Na3Tm2InSe6 (space group #12), vacant Se site (Vac_Se), lattice site 8j, frac. coords. 0.24 0.34 0.73, grown under conditions where the defect forms most readily
functional: r²SCAN+rVV10 with HSE06 band edges
remark: further charges may be stable
E_form (EF at midgap): 1.55 eV

TiW (space group Amm2)
functional: DFT-r2SCAN
average Bader charge of Ti: 1.01 e
average Bader charge of W: -1.01 e

CaF2 (111) (Fm-3m)/K2PdCl6 (111) (Fm-3m)
functional: r²SCAN+rVV10
interfacial work of separation: 0.401 J/m^2
shortest interfacial contact distance: 2.51 Å
interface dipole: 0.528 eV

MnTi(BO3)2 (space group #148)
functional: r²SCAN+U
remark: Some of its fitted couplings may be false, so none of these values can be relied on
Curie–Weiss temperature: -1.8 K

La3GeC (space group #26)
functional: DFT-r2SCAN
g(EF): 0.68 per eV per atom

Sc3HfN4 (space group Cmmm)
functional: DFT-r2SCAN
DOS(EF) (with SOC): 0.15 per eV per atom
cohesion energy calculated with SO coupling: 6.83 eV/atom

KPN2 (space group #122)
functional: r²SCAN shifted to the HSE06 gap
RI at 589 nm (polarization ⊥ c): 2.00
index of refraction for c-polarized light (589 nm): 1.97

Li(H2SeO3)(HSeO3) (lithium trihydrogen selenite) (space group #7), hole-type charge carriers
functional: HSE06 + SOC
thermoelectric power (TEP) at 300 K with doping of 1e+18 per cubic centimetre: 646 μV K⁻¹
thermoelectric power (TEP) at 300 K with doping of 1e+19 per cubic centimetre: 449 μV K⁻¹
thermoelectric power (TEP) at 300 K with doping of 1e+20 per cubic centimetre: 259 μV K⁻¹
thermoelectric power (TEP) at 300 K with doping of 1e+21 per cubic centimetre: 107 μV K⁻¹

Zr3Mn (space group #63)
functional: DFT-r2SCAN
elastic constant C44: 40.7 GPa
elastic constant C55: 30.3 GPa
elastic constant C66: 26.6 GPa

Co2B (space group I4/mcm), (100) surface, 9.8 Å film
functional: DFT-PBEsol
net spin moment: 0.66 Bohr magnetons per atom

(0001) Hf2N3H2 surface (space group #166)
functional: rev-vdW-DF2
surface formation energy: 0.21 J/m^2

Ti3Ir2Pt (space group #123), under biaxial strain of +1.2% in the (001) plane
functional: DFT-PBEsol
lowest Γ-point phonon frequency excluding acoustic modes (imaginary reported as negative): 63.36 cm^-1

ThOBr (space group R-3m)
functional: r²SCAN+rVV10
electron effective mass in the ab plane: 3.4 m₀
me*[001]: 1.8 m₀

Fe5Ga (space group #12)
functional: DFT-r2SCAN
remark: metallic, and in good metals electrons carry most of the heat
ratio of bulk modulus to shear modulus: 1.97
longitudinal sound velocity: 5.82 km/s
vt: 3.20 km/s
average sound speed v_avg: 3.57 km/s
Debye temperature: 465 K
theoretical minimum κL: 1.3 W m⁻¹ K⁻¹

Bi2Hg3S2Cl8 (space group #12)
functional: r²SCAN and r²SCAN+rVV10
largest ωLO among the polar modes: 355 cm^-1

K2AgEuCl6 (space group #166)
functional: r²SCAN+rVV10
ρλ product along the least favorable axis: 126 ×10⁻¹⁶ Ω m²
current spin polarisation P: 100 %